DFT results

r2SCAN run on C14 GdRu2 finished: energy width ΔE of the hyperbolic window = 0.00 eV, average interband ε₂ between 800 and 2500 nm = 54
r²SCAN+rVV10 run on monoclinic Ge2SbS3 (P21/m, #11), at 300 K finished: median phonon group velocity (heat-carrying modes, κ_max direction) = 1.8 km s⁻¹, median τ of heat-carrying phonons along the κ_max direction = 4.2 ps